DFT results

formula & symmetry & method & result \\
\hline
Li9SrPd3 & C2/m & r2SCAN+rVV10 & unit-cell volume (Z = 2) 461.0 Å³; volume per atom 17.73 Å³ \\
C6H4O4 & No. 14 & r2SCAN+D3(BJ) & unit-cell volume 271.5 Å³; number of formula units Z 2 \\
MgNi2Ru6Sc3 & No. 160 & r2SCAN & unit-cell volume (hexagonal axes) 554.2 Å³; number of formula units Z 3; volume per atom 15.39 Å³ \\
palladium ditelluride (PdTe2) & No. 205 & r2SCAN+rVV10 & unit-cell volume 291.1 Å³; number of atoms in the cell 12; volume per atom 24.26 Å³ \\
C3N3NbTi5 & No. 8 & GFN1-xTB (tight binding) & unit-cell volume (24 atoms) 216.2 Å³; volume per atom 9.008 Å³ \\
NaScSe2 & R-3m & HSE06 & unit-cell volume (hexagonal axes, Z = 3) 276.0 Å³ \\
Cl6GaLiPd & No. 163 & r2SCAN & unit-cell volume (18 atoms) 360.9 Å³; volume per atom 20.05 Å³ \\
Nb6AgHg3 & Amm2 & HSE06 & unit-cell volume 373.9 Å³; number of formula units Z 2 \\
AuCaSb & No. 186 & PET-OMat-S (machine-learned potential) & unit-cell volume (Z = 2) 152.7 Å³ \\
CmAtO5 & No. 15 & r2SCAN & unit-cell volume 437.4 Å³; number of atoms in the cell 28 \\
rutile titania & No. 136 & GFN1-xTB (tight binding) & unit-cell volume 55.58 Å³; number of atoms in the cell 6 \\
AuCd8Hg7S8Te8 & No. 1 & r2SCAN+rVV10 & unit-cell volume (32 atoms) 934.1 Å³ \\
Pb5Ge3O11 & P3 & optB88-vdW & unit-cell volume 992.4 Å³; number of formula units Z 3; volume per atom 17.41 Å³ \\
BaO8P2Zr & No. 164 & BEEF-vdW & unit-cell volume 187.9 Å³; number of atoms in the cell 12 \\
CdPrRbSe3 & No. 63 & r2SCAN+rVV10 & unit-cell volume 746.4 Å³; number of formula units Z 4 \\
Bi4O28PdSn7Y4 & No. 1 & r2SCANh & unit-cell volume 575.1 Å³; number of formula units Z 1 \\
B2Pd3 & No. 14 & r2SCAN & unit-cell volume (Z = 16) 970.4 Å³ \\
RbLiSeO4 & F-43m & HSE06 & unit-cell volume 529.6 Å³; number of formula units Z 4 \\
Fe14NiRh & No. 65 & r2SCAN & unit-cell volume (Z = 2) 381.1 Å³ \\
Mg2Cu & P6222 & r2SCAN & unit-cell volume (Z = 6) 319.5 Å³; volume per atom 17.75 Å³ \\
CdGe2OS6Sr2 & No. 113 & HSE06+D3 & unit-cell volume 557.8 Å³; number of atoms in the cell 24; volume per atom 23.24 Å³ \\
SiGe & R-3m & LAK & unit-cell volume (hexagonal axes) 264.6 Å³; number of formula units Z 6 \\
GeInTi2 & No. 123 & r2SCAN & unit-cell volume 69.17 Å³; number of atoms in the cell 4 \\
As2Au3Cs2Na & No. 166 & r2SCAN+rVV10 & unit-cell volume (hexagonal axes, 48 atoms) 1374 Å³; volume per atom 28.62 Å³ \\
Na2ZnNb4O8 & R-3m & HSE06 & unit-cell volume (hexagonal axes) 1021 Å³; number of formula units Z 6; volume per atom 11.34 Å³ \\
AsGaInSb & No. 156 & PBE & unit-cell volume 239.4 Å³; number of formula units Z 2 \\
NiO9Sb2Sr3 & No. 164 & r2SCAN & unit-cell volume 190.6 Å³; number of formula units Z 1; volume per atom 12.71 Å³ \\
half-Heusler LuPdSb & F-43m & HSE06 & unit-cell volume 273.5 Å³; number of formula units Z 4 \\
SrCa2NAs & P4/mmm & r2SCAN & unit-cell volume 115.8 Å³; number of atoms in the cell 5; volume per atom 23.16 Å³ \\
InAu3Sn & Pmmn & r2SCAN & unit-cell volume 213.6 Å³; number of atoms in the cell 10; volume per atom 21.36 Å³ \\
AsSb3Se2Te4 & No. 160 & PBE+D3(BJ) & unit-cell volume (hexagonal axes) 850.5 Å³; number of atoms in the cell 30 \\
Cl2La4O4Sn & No. 139 & r2SCAN+rVV10 & unit-cell volume 469.5 Å³; number of atoms in the cell 22 \\